First-principles data

Formula	Space group	Case	Theory	Remark	Result
BiO2	R3m	-	DFT-r2SCAN	-	electrons per atom (filled shells, Bi 6s) 1.5; band centre from the Fermi level (filled shells, Bi 6s) -8.94 eV; electrons per atom (filled shells, Bi 6p) 1.2; band centre from the Fermi level (filled shells, Bi 6p) -4.53 eV; electrons per atom (filled shells, O 2p) 4.9; band centre from the Fermi level (filled shells, O 2p) -3.07 eV
BiSbTe₃	R3m	-	r2SCAN+rVV10	-	electrons per atom (filled shells, Bi 6s) 2.0; band centre from the valence band top (filled shells, Bi 6s) -11.05 eV; electrons per atom (filled shells, Bi 6p) 2.6; electrons per atom (filled shells, Sb 5s) 1.9; band centre from the valence band top (filled shells, Sb 5s) -8.98 eV; electrons per atom (filled shells, Sb 5p) 2.7
MgHf2O5	Cmcm	Cl on O's site, site 4c at 0 0.77 0.25	r2SCAN with HSE06 band edges	further charges may be stable	transition level above valence band (+1/0) 5.26 eV; transition level below conduction band (+1/0) 1.19 eV; transition level above valence band (0/-1) 5.84 eV; transition level below conduction band (0/-1) 0.62 eV
HfZrPt2AlBi	I-4	+1% uniaxial strain along [001]	DFT-r2SCAN	-	hole mass (harmonic mean over directions) 0.542 m_e; energy relative to the unstrained cell 0.952 meV/atom; uniaxial stress, positive in tension 1.433 GPa
iron beryllium silicide Fe₆BeSi	P6̄m2	-	DFT-r2SCAN	-	energy of formation -0.08 eV/atom
C₂₆H₃₀N₄S₄	P1̄	-	DFT-HSE06	-	calculated band gap 2.60 eV
CaRhSiN	P4/nmm	-	DFT (LDA)	-	volume 15.1 Å³/atom
SiO₂ (100) (P4₁2₁2)/NiAl (110) (Pm3̄m) interface	-	-	r2SCAN+rVV10	an idealized interface; this method failed its lab check	inverse interface capacitance with relaxed ions -2.0 m²/F; added equivalent oxide thickness with relaxed ions -0.7 Å
C₃₀H₂₂Co₂N₄O₁₀	P1̄	-	DFT-HSE06	-	calculated band gap 3.45 eV
vanadium molybdenum nitride V₃Mo₅N₈	P3̄m1	neutral missing molybdenum atom (site 3 of 3), 32-site supercell, all Δμ = 0 relative to the elemental phases	DFT-PBEsol	-	defect formation energy 1.77 eV
Hf₃BN₂	Immm	neutral missing nitrogen atom, N-rich growth conditions	DFT-r2SCAN	-	defect formation energy 3.69 eV
ordered Mg₀.₅Cd₀.₅O	Cm	conduction electrons	r2SCAN + spin-orbit coupling	-	Seebeck coefficient at 600 K (doping 1e+18 per cm³) -418 μV/K; Seebeck coefficient at 600 K (doping 1e+19 per cm³) -227 μV/K; Seebeck coefficient at 600 K (doping 1e+20 per cm³) -79 μV/K
intermetallic Ir₃Pt	R3̄m	-	DFT-r2SCAN	-	mean Bader basin volume (Ir) 14.3 Å³; mean Bader basin volume (Pt) 14.9 Å³
strontium calcium zinc germanide SrCaZnGe	F4̄3m	-	DFT-r2SCAN	-	interband ε2 (0.5 eV) 149; interband ε2 (0.75 eV) 53; interband ε2 (1 eV) 29; interband ε2 (1.25 eV) 42; interband ε2 (1.5 eV) 25; interband ε2 (2 eV) 17
intermetallic Mg₃Ga₄Al₇	C2/m	-	DFT-r2SCAN	-	resistivity times mean free path along worst axis 23.6 ×10⁻¹⁶ Ω m²
C₅H₃ClCuNS(101̄) slab	P2₁/c	terminated by H over SCl, H and C, from the bulk band edges	DFT-HSE06	-	surface ionization energy 5.13 eV